crystal	space group	case	functional	frequency below which heat is carried (50%) [cm-1]	frequency below which heat is carried (90%) [cm-1]
NiSi(BO3)2	R-3	at 300 K	r2SCAN+U	128	327
Sr3FeN3	Cmcm	at 300 K	r²SCAN	48	138
GaRhO3	R-3	at 600 K	r²SCAN	82	202
Cu2In2Te3S	C2	at 300 K	r2SCAN+rVV10	30	64
half-Heusler TiIrSb	-	at 600 K	r²SCAN	68	135
Fe5Al8	I-43m	at 600 K	r²SCAN	81	326
AlTaO4	Pbcn	at 300 K	r²SCAN	90	291
AgAlGeS4	I-4	at 300 K	r²SCAN	26	93
V2Fe3Ge2	R3m	at 600 K	r²SCAN	105	253
KHo2CuSe4	Cmcm	at 300 K	r2SCAN+rVV10	36	83
KGe3As3	Pnma	at 600 K	r2SCAN+rVV10	44	112
PrEr3S6	P2_1/m	at 600 K	r²SCAN	44	104